DFT results

When Ag₂NaRbBr₄ [I222, No. 23] is calculated with r²SCAN+rVV10, the calculated energy band gap is 1.81 eV.